First-principles data

rhombohedral C₆H₁₂N₃OP (R3m)
functional: HSE06+D3
theoretical minimum vertical band gap: 5.628 eV